First-principles data

Compound  Space group  Functional  Result
SrInAl2Sb  P3m1  DFT-PBEsol  unit-cell volume 137.7 Å³; number of formula units Z 1
SrMg₂Sb₂  C2/m, no. 12  PET-OMAD-S (machine-learned potential)  unit cell volume 295.2 Å³; number of formula units Z 2
L12 ScAl₃  -  WC  cell volume (Z = 1) 67.48 Å³
FeCuC  P1̄, no. 2  DFT-r2SCAN  conventional cell volume 535.2 Å³; number of atoms in the cell 48
CuAgCdGeS₂Se₂  C2, no. 5  DFT-PBEsol  cell volume V (16 atoms) 358.5 Å³; volume per atom 22.41 Å³
pyrite-type SnO₂  Pa3̄, no. 205  MACE-MPA-0 (machine-learned potential)  conventional cell volume (12 atoms) 137.2 Å³
Cd₆S₅Se  P3m1, no. 156  AM05  unit cell volume (12 atoms) 307.9 Å³
Ag2In2SeTe3  C2  PET-OMAD-S (machine-learned potential)  unit cell volume 505.5 Å³; number of atoms in the cell 16
FeCo₂Cu  P4/mmm, no. 123  DFT-PBEsol  cell volume 43.73 Å³; number of formula units Z 1
CsIrPbH₆  P3m1, no. 156  DFT-r2SCAN  conventional cell volume 141.1 Å³; number of formula units Z 1
MgPd2In2  P-3m1  DFT-r2SCAN  conventional cell volume 96.60 Å³; number of atoms in the cell 5
CsKCd2F6  P4/mmm  DFT-HSE06  volume of the unit cell 177.2 Å³; number of atoms in the cell 10